With DFT-PBEsol, we obtain for Ge₂SiN₄ [R3m] a cell volume (hexagonal axes, Z = 6) of 394.2 Å³ and a volume per atom of 9.387 Å³.
With revTPSS, we obtain for ScAg₂Mg [Fm3̄m] a cell volume (16 atoms) of 297.6 Å³.
Calculations on L21 Co₂FeGa with DFT-r2SCAN yield a cell volume (Z = 4) of 182.4 Å³.
With DFT-HSE06, we obtain for Pd₃TeSe [R3] a cell volume (hexagonal axes) of 300.0 Å³ and a number of atoms in the cell of 15.
Calculations on Cu₂NiO₂ [R3̄m] with DFT-HSE06 (remark: doubtful: it relaxed to a cell whose proportions differ from the given one's by over 8%) yield a cell volume (hexagonal axes, Z = 3) of 149.8 Å³.
With DFT-PBEsol, we obtain for TiGa₃ [Pm3̄m] a cell volume (Z = 1) of 60.79 Å³.
With MACE-MPA-0+D3(BJ) (machine-learned potential), we obtain for LaInCl₆ [C2/c] a cell volume of 968.6 Å³ and a number of formula units Z of 4.
With r2SCAN+rVV10, we obtain for HgNiSe₂ [P3̄m1] a cell volume (Z = 3) of 239.4 Å³.
Calculations on delta-zirconium(II) hydride with DFT-r2SCAN yield a cell volume (12 atoms) of 110.5 Å³.
With DFT (LDA), we obtain for Mg₂YBiO₆ [R3] a cell volume (hexagonal axes, Z = 3) of 354.2 Å³.
Calculations on AgCu₃Pt₂ [P3m1] with SCAN yield a cell volume of 81.17 Å³, a number of atoms in the cell of 6 and a volume per atom of 13.53 Å³.
Calculations on TiVSi₄ [Amm2] with DFT-PBE yield a cell volume (12 atoms) of 164.5 Å³ and a volume per atom of 13.71 Å³.
Calculations on tin hexathiohypodiphosphate (Sn₂P₂S₆) [Pc] with vdW-DF-cx yield a cell volume (Z = 2) of 443.2 Å³.
Calculations on Al2PAs [P-3m1] with GFN1-xTB (tight binding) yield a cell volume of 272.7 Å³ and a number of formula units Z of 4.
With SevenNet-l3i5+D3(BJ) (machine-learned potential), we obtain for CaBi₂O₄ [C2/m] a cell volume (14 atoms) of 240.2 Å³.
With DFT-PBEsol, we obtain for InGaN₂ [P4/mmm] a cell volume of 44.77 Å³ and a number of formula units Z of 1.